DFT results

* HfW<sub>2</sub>(110)/Nb<sub>2</sub>O<sub>5</sub>(100) interface: r2SCAN+rVV10 with HSE06 band edges (remark: this method failed a lab check: a barrier's change between two metals on one substrate) φ<sub>Bn</sub> 0.22 eV, φ<sub>Bp</sub> 3.89 eV
* LuPd(110)/YPO<sub>4</sub>(110) interface: r2SCAN+rVV10 with HSE06 band edges (remark: this method failed a lab check: a barrier's change between two metals on one substrate) φ<sub>Bn</sub> 2.40 eV, φ<sub>Bp</sub> 5.47 eV
* Mo<sub>2</sub>B on 4H-SiC(0001): r2SCAN with HSE06 band edges (remark: this method failed its lab check) φ<sub>Bn</sub> 1.17 eV, φ<sub>Bp</sub> 1.97 eV
* PtSn on InGaP<sub>2</sub>(001): r2SCAN with HSE06 band edges (remark: this method failed its lab check) φ<sub>Bn</sub> 0.95 eV, φ<sub>Bp</sub> 0.78 eV
* P41212 Ti5Si4(001) on F-43m HoAuSn(100): r2SCAN+rVV10 with HSE06 band edges (remark: this method failed a lab check: a barrier's change between two metals on one substrate; 4f levels left out) φ<sub>Bn</sub> 0.25 eV, φ<sub>Bp</sub> -0.21 eV
* Hf on BeTe(001): r2SCAN with HSE06 band edges (remark: this method failed a lab check: a barrier's change between two contacts on one III–V crystal; this method failed a lab check: a barrier's change between two nitrides or other such compounds on Si or Ge) φ<sub>Bn</sub> 1.02 eV, φ<sub>Bp</sub> 1.39 eV
* MoTe<sub>2</sub> monolayer/graphite: r2SCAN+rVV10 with HSE06 band edges (remark: this method failed a lab check: a barrier's change between two contacts, against spectra) φ<sub>Bn</sub> 0.882 eV, φ<sub>Bp</sub> 0.494 eV
* TiAl<sub>3</sub>(001)/WSe<sub>2</sub>(0001) interface: r2SCAN+rVV10 with HSE06 band edges (remark: this method failed a lab check: a barrier's change between two metals on one substrate) φ<sub>Bn</sub> 0.53 eV, φ<sub>Bp</sub> 0.89 eV